{"compound": "AuAlS2 (gold aluminum sulfide)", "space_group": "Ibam", "method": "r2SCAN+rVV10", "compression modulus [GPa]": 32}